First-principles data

Calculations on RbSrPdF6 [Imma] with r2SCAN shifted to the HSE06 gap yield a photon energy at which the direct absorption coefficient reaches 1 μm⁻¹ of 3.33 eV, a calculated absorption onset energy minus bandgap of 0.01 eV, a photon energy at which the direct absorption coefficient reaches 10 μm⁻¹ of 3.34 eV, an absorption coefficient at 589 nm from direct transitions of 0.00 per μm and an ideal solar cell efficiency for a 0.5 μm thick absorber with direct absorption only of 2.0 %.

With r2SCAN+rVV10, we obtain for a film of R-3m diyttrium carbide (0001) on R-3m KTbS₂(0001), lattice match 2 (remark: this method failed a lab check: work of separation) a work of separation W_sep of 0.182 J/m^2.

With r2SCAN, we obtain for half-Heusler TiPtSn (remark: without LO-TO splitting) a top zone-centre optical mode of 217 1/cm.

Calculations on tetragonal B₂AsP [I-42d] with r2SCAN with spin–orbit coupling yield a thermoelectric power of the undoped crystal at 900 K with density-of-states scattering of 67 uV/K.

Calculations on triclinic HgGa₂Te₃Se [P1] with r2SCAN+rVV10 yield an average QTAIM charge of Hg of 0.21 e, an average QTAIM charge of Ga of 0.78 e, an average QTAIM charge of Te of -0.37 e and an average QTAIM charge of Se of -0.66 e.

Calculations on hexagonal Ca₃IrAl₃Ge₂ [P-62m] with r2SCAN yield a λ at the reflectance dip of 420 nm and a R at the reflectance dip of 39 %.

Calculations on InCu3Se2 [C2/m] with HISS yield a calculated direct band gap of 1.131 eV.

With r2SCAN with HSE06 band edges, we obtain for interstitial Cu in alpha-B [R-3m] (in the growth that favours it most) (remark: further charges may be stable) a defect formation energy E^f for a mid-gap Fermi level of 2.13 eV.